r²SCAN run on La8GaSn2 (space group C2/m) finished: La 5d projected DOS at the Fermi level (states/eV per La atom) = 1.07, La 4f projected DOS at the Fermi level (states/eV per La atom) = 0.11, Ga 4s projected DOS at the Fermi level (states/eV per Ga atom) = 0.019, Ga 4p projected DOS at the Fermi level (states/eV per Ga atom) = 0.27, Sn 5s projected DOS at the Fermi level (states/eV per Sn atom) = 0.021, Sn 5p projected DOS at the Fermi level (states/eV per Sn atom) = 0.17
r²SCAN run on Pt11Ga5 (space group P2/m) finished: Pt 5d projected DOS at the Fermi level (states/eV per Pt atom) = 0.49, Ga 4s projected DOS at the Fermi level (states/eV per Ga atom) = 0.041, Ga 4p projected DOS at the Fermi level (states/eV per Ga atom) = 0.067
r²SCAN run on CeAsS (space group Pnma) finished: Ce 5d projected DOS at the Fermi level (states/eV per Ce atom) = 0.022, Ce 4f projected DOS at the Fermi level (states/eV per Ce atom) = 0.56, As 4s projected DOS at the Fermi level (states/eV per As atom) = 0.005, As 4p projected DOS at the Fermi level (states/eV per As atom) = 0.026, S 3p projected DOS at the Fermi level (states/eV per S atom) = 0.006
r²SCAN run on Fe3Ir2 (space group C2/m) finished: Fe 3d projected DOS at the Fermi level (states/eV per Fe atom) = 0.59, Ir 5d projected DOS at the Fermi level (states/eV per Ir atom) = 0.47
r²SCAN run on PdCu2Ga3 (space group Pmc21) finished: Pd 4d projected DOS at the Fermi level (states/eV per Pd atom) = 0.18, Cu 3d projected DOS at the Fermi level (states/eV per Cu atom) = 0.072, Ga 4s projected DOS at the Fermi level (states/eV per Ga atom) = 0.071, Ga 4p projected DOS at the Fermi level (states/eV per Ga atom) = 0.24
r²SCAN run on Zr5Fe4Au (space group P4/mmm) finished: Zr 4d projected DOS at the Fermi level (states/eV per Zr atom) = 0.51, Fe 3d projected DOS at the Fermi level (states/eV per Fe atom) = 0.85, Au 5d projected DOS at the Fermi level (states/eV per Au atom) = 0.10
r²SCAN run on Mn22SiC6 (space group Fm-3m) finished: Mn 3d projected DOS at the Fermi level (states/eV per Mn atom) = 0.81, Si 3p projected DOS at the Fermi level (states/eV per Si atom) = 0.20, C 2p projected DOS at the Fermi level (states/eV per C atom) = 0.12
r²SCAN run on NiRu4P3 (space group P63mc) finished: Ni 3d projected DOS at the Fermi level (states/eV per Ni atom) = 0.21, Ru 4d projected DOS at the Fermi level (states/eV per Ru atom) = 0.58, P 3p projected DOS at the Fermi level (states/eV per P atom) = 0.11